Simulation summary

Q: What does r2SCAN+rVV10 with HSE06 band edges give for a selenium self-interstitial in Ba$_2$OSe (Pmn2$_1$) (in the growth regime where the defect forms most readily) (remark: further charges may be stable)?
A: The E$_{form}$ (E$_F$ at midgap) is 1.28 eV.

Q: What does r2SCAN+rVV10 with HSE06 band edges give for Hg on Mg's site in Mg2HgSe3 (Cc) (site 4a at 0 0.08 0, in the growth that favours it most)?
A: The E$_{form}$ (E$_F$ at midgap) is 0.05 eV.

Q: What does r2SCAN+rVV10 with HSE06 band edges give for a silver-site vacancy in Ag$_2$SnSe$_3$ (Imm2) (in the growth regime where the defect forms most readily)?
A: The E$_{form}$ (E$_F$ at midgap) is 0.45 eV.

Q: What does r2SCAN with HSE06 band edges give for Y vacancy in YNiSb (F-43m) (in the growth that favours it most)?
A: The E$_{form}$ (E$_F$ at midgap) is 2.02 eV.

Q: What does r2SCAN+rVV10 with HSE06 band edges give for a lead-for-bismuth substitution in Bi$_2$Te$_3$ (C2/m) (Wyckoff position 4i (0.23, 0, 0.69), at the chemical potential limit that most favours the defect)?
A: The E$_{form}$ (E$_F$ at midgap) is 1.12 eV.

Q: What does r2SCAN with HSE06 band edges give for As on Al's site in zinc-blende AlAs (F-43m) (in the growth that favours it most)?
A: The E$_{form}$ (E$_F$ at midgap) is 1.40 eV.

Task: estimate the r2SCAN with HSE06 band edges result for a fluorine-for-oxygen substitution in BaPd(SO$_4$)$_2$ (C2/m) (Wyckoff position 4i (0.36, 0, 0.03), at the chemical potential limit that most favours the defect).
Answer: E$_{form}$ (E$_F$ at midgap) 0.90 eV

Q: What does r2SCAN with HSE06 band edges give for an aluminum-for-magnesium substitution in MgHgSi$_2$P$_4$ (I$\bar{4}$) (in the growth regime where the defect forms most readily)?
A: The E$_{form}$ (E$_F$ at midgap) is 0.14 eV.

Q: What does r2SCAN+rVV10 with HSE06 band edges give for tellurium on the bismuth site in BiSb$_3$Te$_6$ (R$\bar{3}$m) (in the growth regime where the defect forms most readily)?
A: The E$_{form}$ (E$_F$ at midgap) is 0.63 eV.

Q: What does r2SCAN with HSE06 band edges give for aluminum on the gallium site in Ga$_7$AlO$_{12}$ (P$\bar{1}$) (Wyckoff position 2i (0.09, 0.09, 0.7), at the chemical potential limit that most favours the defect)?
A: The E$_{form}$ (E$_F$ at midgap) is 0.00 eV.

Task: estimate the r2SCAN with HSE06 band edges result for an aluminum-for-zinc substitution in ZnGa$_2$O$_4$ (Imma) (in the growth regime where the defect forms most readily) (remark: further charges may be stable).
Answer: E$_{form}$ (E$_F$ at midgap) -1.28 eV

Task: estimate the r2SCAN with HSE06 band edges result for copper on the strontium site in SrCuAs (P6$_3$/mmc) (in the growth regime where the defect forms most readily).
Answer: E$_{form}$ (E$_F$ at midgap) 0.85 eV